Simulation summary

At the PBEsol0 level, Cs4STe (space group R-3m, No. 166) shows a calculated band gap of 3.30 eV. According to r2SCAN, RbInCr2O8 (space group C2/m, No. 12) has an electron effective mass m_e* along the b direction of 1.9 m_e, an electron effective mass along the a axis of 2.7 m_e and a conduction-band effective mass normal to the (001) plane of 42 m_e. According to r2SCAN, a (111) slab of Ta2Ge (space group I4/mcm, No. 140) has a work function Φ of 4.11 eV. According to r2SCAN, a (100) slab of CoGa4 (space group Im-3m, No. 229) (top layer a half layer of Co, then 4 Ga) has an average surface stress (f_xx + f_yy)/2 (positive in tension) of 0.3 N/m.